With DFT (r2SCAN), we obtain for monoclinic In3AsP2 (#9) (remark: signs depend on the cell's orientation) a nonlinear optical coefficient d33 of -121 pm/V, a nonlinear optical coefficient d12 of -84.9 pm/V, a nonlinear optical coefficient d11 of 84.8 pm/V, a nonlinear optical coefficient d32 of 60.6 pm/V, a nonlinear optical coefficient d31 of 60.5 pm/V and a nonlinear optical coefficient d13 of -0.30 pm/V.